* C2NiY in Amm2, orthorhombic: r²SCAN ħω_p,a 4.6 eV, ħω_p,b 2.5 eV, plasma frequency ωp along c 1.9 eV
* trigonal PtSe2(0001)/orthorhombic HfSi2(001) stack: r²SCAN+rVV10 work per unit area to separate the interface into two free surfaces 0.77 J/m2, shortest distance across the interface 2.23 angstrom, contact potential difference 0.49 eV
* CaAgSb in Pnma, C on Sb's site: r²SCAN with HSE06 band edges charge-state transition level (-/0) referenced to the VBM 0.01 eV, charge-state transition level (-/0) under the CBM 0.41 eV
* Pt9Sn2Y in P4/mmm, tetragonal: r²SCAN 450 nm reflectance 60 %, 550 nm reflectance 60 %, 633 nm reflectance 56 %, 650 nm reflectance 55 %
* Au4PdY in F-43m, cubic: SCAN (remark: doubtful: it includes the strain energy of another functional's geometry) ΔE (vs. R3m phase) 62.50 meV/atom
* SiTh (001) in Cmcm, orthorhombic: r²SCAN E_vac − EF 2.85 eV
* Cs2F6Te in P-3m1, trigonal: r²SCAN ab-plane effective electron mass 1.7 m₀, c-axis electron effective mass 16 m₀
* O4SrTb2 in Pnma, orthorhombic: HSE (remark: 4f levels left out) calculated Eg (direct) 5.16 eV
* Mg2N3P in Cmc2_1, orthorhombic, -1% biaxial strain parallel to (100): HSE06+BSE lowest direct exciton binding energy 0.589 eV, n_BSE(589 nm) 2.152
* Ta4Rh5Ga in Pmmm: r²SCAN number of 4p electrons per gallium atom in filled states 2.2, EF-referenced center of mass of the occupied Ga 4p partial DOS -4.02 eV
* EuGdAlO4 in I4mm: r²SCAN max. atomic moment 6.81 Bohr magnetons, saturation magnetization 0.00 T, energy of the lowest non-ferromagnetic order relative to the ferromagnetic state -18 meV per magnetic atom
* CrFeW in Imma, orthorhombic: r²SCAN Cr-site μ_spin magnitude (incl. SOC) 0.82 Bohr magnetons, Fe-site μ_spin magnitude (incl. SOC) 2.07 Bohr magnetons
* CaHfMn2O6 in R3, rhombohedral: HSE calculated Eg 1.54 eV
* Fm-3m Ag(100) on F-43m Li2AgSb(100): r²SCAN+rVV10 (remark: this method failed a lab check: work of separation) work per unit area to separate the interface into two free surfaces 1.43 J/m2
* Ge2Pd2Y in P4/nmm, tetragonal: r²SCAN (remark: metallic, and in good metals electrons carry most of the heat) vl 4.44 km s⁻¹, sound velocity vT (shear mode) 1.77 km s⁻¹, average sound velocity 2.00 km s⁻¹, Debye temp. 226 K, minimum phonon thermal conductivity 0.64 W m-1 K-1
* Au2Ba3In3 in Cmcm, orthorhombic: r²SCAN real part of the dielectric constant at a wavelength of 633 nm -0.25, imaginary part of the dielectric constant at a wavelength of 633 nm 13
* Ga2Nb in Pnma, orthorhombic: r²SCAN elastic stiffness constant C44 89.3 GPa, elastic stiffness constant C55 85.7 GPa, elastic stiffness constant C66 108 GPa
* Ba3O7Ti2 in Imm2, orthorhombic: GGA-PBEsol cell volume per atom 14.0 Å^3/atom
* beta-Li3O4P in Pmn2_1, orthorhombic, C dopant on an O site, 4b (0.21 0.69 0.4), allowed μi giving the lowest defect E_form: r²SCAN with HSE06 band edges defect formation energy at the valence band maximum (q = +3) -1.52 eV, defect formation energy at the valence band maximum (q = +1) 1.90 eV, defect formation energy at the valence band maximum (q = 0) 4.13 eV, defect formation energy at the valence band maximum (q = -1) 9.04 eV, defect formation energy at the valence band maximum (q = -2) 15.44 eV
* Ca2HfN4Nb in P2/m, monoclinic: r²SCAN ΔEf -1.59 eV atom⁻¹
* AlIn2N3 in Cmc2_1, orthorhombic: GGA-PBEsol magnetic moment per atom 0.00 μB per atom
* C4H20FO4P in I4_1/a, tetragonal: r²SCAN+rVV10 elastic stiffness constant C16 -1.1 GPa
* PdPt2Zn8 in Immm, orthorhombic: r²SCAN main component Vzz of the EFG tensor at Pd -1.75 ×10²¹ V/m², (Vxx − Vyy)/Vzz at the Pd site 0.28, modulus of the palladium nuclear quadrupole coupling e²Qq/h 28.0 MHz, Pd NQR frequency ν_NQR (highest line) 8.26 MHz
* Be13Sr (111) in Fm-3c, cubic, top layer 3 Be, then Be and, on the other side, top layer 3 Be, then Sr: r²SCAN average surface energy 2.29 J/m2, directionally averaged mean tensile surface stress f 0.8 N/m